Calculated properties

Q: What does DFT (r2SCAN) give for Be$_{2}$C (beryllium carbide) [Fm-3m]?
A: The unit-cell volume is 80.67 Å³ and the number of atoms in the cell is 12.

Task: estimate the PET-MAD-S 1.6 (machine-learned potential) result for HfSiO [P4/nmm].
Answer: cell volume V (6 atoms) 77.47 Å³

Task: estimate the PBE0 result for Ba1 Sn5 [P6/mmm].
Answer: volume of the unit cell 178.2 Å³, number of formula units Z 1 and volume per atom 29.70 Å³

Q: What does DFT-PBEsol give for hexagonal diamond silicon?
A: The volume of the conventional unit cell (4 atoms) is 80.20 Å³.

Task: estimate the r2SCAN+rVV10 result for LiMg3HgAuAl2O8 [P2/m].
Answer: cell volume (16 atoms) 162.6 Å³

Q: What does optB86b-vdW give for LaCuOTe (lanthanum copper oxytelluride) [P4/nmm]?
A: The conventional cell volume (8 atoms) is 160.7 Å³.

Q: What does DFT (LDA) give for ordered LiCl$_{0.5}$Br$_{0.5}$ [R-3m]?
A: The cell volume V (hexagonal axes) is 207.6 Å³ and the number of atoms in the cell is 12.

Task: estimate the MACE-MPA-0 (machine-learned potential) result for As1 B5 Ga1 Sb5 [Cm].
Answer: cell volume 464.0 Å³ and number of formula units Z 2

Task: estimate the hybrid DFT (HSE06) result for ordered CaSn$_{0.5}$Ge$_{0.5}$Te$_{2}$ [P2/m].
Answer: cell volume V 250.7 Å³ and number of atoms in the cell 8

Task: estimate the DFT (r2SCAN) result for ordered Pb$_{2}$CdSe$_{2.5}$Te$_{0.5}$ [P-3m1].
Answer: unit cell volume (12 atoms) 336.6 Å³

Task: estimate the DFT (r2SCAN) result for CuFeSe$_{2}$ (copper iron selenide) [P-42m].
Answer: conventional cell volume 166.6 Å³ and number of formula units Z 2

Task: estimate the DFT-PBEsol result for Pb1 Se2 Sr1 [R-3m].
Answer: volume of the conventional unit cell (hexagonal axes) 352.1 Å³ and number of formula units Z 3

Task: estimate the PET-OMat-S (machine-learned potential) result for Al1 As5 B1 Ga3 [R3m].
Answer: unit cell volume (hexagonal axes) 653.0 Å³ and number of atoms in the cell 30

Q: What does r2SCAN+SOC give for ordered AgSn$_{0.5}$Ge$_{0.5}$Br$_{3}$ [R3]?
A: The unit cell volume (hexagonal axes, 30 atoms) is 974.3 Å³.

Q: What does DFT (r2SCAN) give for FeSi$_{2}$ (iron disilicide) [P4/mmm]?
A: The volume of the unit cell is 36.75 Å³ and the number of atoms in the cell is 3.

Q: What does DFT (r2SCAN) give for LiTlRuH6 [P312]?
A: The volume of the unit cell (Z = 1) is 95.17 Å³ and the volume per atom is 10.57 Å³.